## Ba2Ca3Pd2 (C2/m)
r2SCAN results
magnitude of C_Q(Pd): 73.4 MHz
frequency of the uppermost Pd NQR line: 19.8 MHz

## Ti4CuZnN2 (P-6m2)
r2SCAN results
magnitude of C_Q(Zn): 29.0 MHz
frequency of the uppermost Zn NQR line: 8.70 MHz
principal EFG component V_zz at the N site: -0.09 ×10²¹ V/m²
asymmetry parameter of the electric field gradient at N: 0.00
magnitude of C_Q(N): 0.046 MHz
frequency of the uppermost N NQR line: 0.035 MHz

## TiVW2 (Immm)
r2SCAN results
magnitude of C_Q(V): 4.36 MHz
frequency of the uppermost V NQR line: 0.880 MHz
principal EFG component V_zz at the W site: 14.6 ×10²¹ V/m²
asymmetry parameter of the electric field gradient at W: 0.61

## ordered Cs0.5Rb1.5ZnPb (Pm)
r2SCAN results
magnitude of C_Q(Zn): 34.7 MHz
frequency of the uppermost Zn NQR line: 10.2 MHz

## ordered Cs0.5Rb0.5SnSb (P3m1)
r²SCAN+rVV10 results
magnitude of C_Q(Rb): 8.45 MHz
frequency of the uppermost Rb NQR line: 4.22 MHz

## K2HF (R-3m)
r2SCAN results
magnitude of C_Q(H): 0.0011 MHz
frequency of the uppermost H NQR line: 0.0009 MHz
principal EFG component V_zz at the F site: -0.24 ×10²¹ V/m²
asymmetry parameter of the electric field gradient at F: 0.00

## TiV2Pt9 (P4/mmm)
r2SCAN results
magnitude of C_Q(V): 0.386 MHz
frequency of the uppermost V NQR line: 0.083 MHz

## RbZn2AsH2 (Cmcm)
r2SCAN results
magnitude of C_Q(Zn): 7.52 MHz
frequency of the uppermost Zn NQR line: 2.25 MHz
principal EFG component V_zz at the As site: 3.84 ×10²¹ V/m²
asymmetry parameter of the electric field gradient at As: 0.04
magnitude of C_Q(As): 28.9 MHz
frequency of the uppermost As NQR line: 14.4 MHz

## PuRu3B2 (P6/mmm)
r2SCAN results
magnitude of C_Q(B): 0.068 MHz
frequency of the uppermost B NQR line: 0.034 MHz